Calculated properties

Crystal & Symmetry & Method & Result \\
\hline
germanium carbide & P3m1, trigonal & SevenNet-l3i5+D3(BJ) (machine-learned potential) & conventional cell volume (20 atoms) 238.5 Å³; volume per atom 11.92 Å³ \\
zincblende SnGe & - & DFT-PBEsol & conventional cell volume 228.3 Å³; number of formula units Z 4 \\